Calculated properties

Na3NiO2N (Cmc2_1, No. 36) by r²SCAN => unit-cell volume (28 atoms) 362.0 Å³, volume per atom 12.93 Å³
antifluorite dimagnesium carbide by PET-MAD-S 1.6 (machine-learned potential) => unit-cell volume (Z = 4) 160.8 Å³
CuPt-ordered Ga2AsSb by PBEsol => unit-cell volume (hexagonal axes) 312.8 Å³, number of formula units Z 3
PbSiGe2 (P-4m2, No. 115) by PET-OMat-S (machine-learned potential) => unit-cell volume (4 atoms) 108.6 Å³, volume per atom 27.15 Å³
face-centered cubic platinum by r²SCAN => unit-cell volume 61.69 Å³, number of atoms in the cell 4, volume per atom 15.42 Å³
Zr2Se3S3 (Pm) by optB86b-vdW => unit-cell volume 182.1 Å³, number of formula units Z 1, volume per atom 22.76 Å³
ZnTe (zinc telluride) (P-3m1, No. 164) by r2SCAN+rVV10 => unit-cell volume (Z = 2) 113.6 Å³, volume per atom 28.39 Å³
TiCo3Be2 (P-3m1, No. 164) by r²SCAN => unit-cell volume 59.76 Å³, number of atoms in the cell 6
Mg6TeS4Se (Cm, No. 8) by r²SCAN => unit-cell volume (24 atoms) 595.9 Å³
ZnGeTe2 (P4/mmm, No. 123) by r²SCAN => unit-cell volume (Z = 1) 99.47 Å³, volume per atom 24.87 Å³
AlSiCN (P3m1) by r²SCAN => unit-cell volume 41.49 Å³, number of formula units Z 1, volume per atom 10.37 Å³
Cu2HgSnTe4 (Fmm2, No. 42) by SevenNet-l3i5 (machine-learned potential) => unit-cell volume (Z = 4) 998.4 Å³
HfOI2 (R3m, No. 160) by LDA => unit-cell volume (hexagonal axes, 12 atoms) 271.6 Å³
SrBaTi2O6 (P4/mmm, No. 123) by PBEsol => unit-cell volume 121.5 Å³, number of formula units Z 1, volume per atom 12.15 Å³
Zr2AlC MAX phase (P6_3/mmc, No. 194) by BLYP => unit-cell volume 144.6 Å³, number of formula units Z 2
SnNbS2 (P3m1, No. 156) by r²SCAN => unit-cell volume 424.8 Å³, number of formula units Z 5
SrLaTi2O6 (P4/mmm, No. 123) by SevenNet-0 (machine-learned potential) => unit-cell volume (10 atoms) 123.7 Å³
Rh5Pb (Cmmm, No. 65) by r²SCAN => unit-cell volume (Z = 2) 182.1 Å³
inverse perovskite Sc3InN by PET-OMat-S (machine-learned potential) => unit-cell volume 89.47 Å³, number of formula units Z 1
CrP4 (chromium tetraphosphide) (C2/c, No. 15) by MS2 => unit-cell volume (20 atoms) 309.6 Å³
ZnCd3Te4 (Amm2) by r²SCAN => unit-cell volume (16 atoms) 536.1 Å³
MgZnPN3 (Cc, No. 9) by r²SCAN => unit-cell volume 254.9 Å³, number of formula units Z 4
YPd (Cmcm) by PET-MAD-S 1.6 (machine-learned potential) => unit-cell volume (8 atoms) 179.6 Å³
Co8Fe4SiGe3 (Pm-3m) by PBEsol => unit-cell volume (16 atoms) 177.7 Å³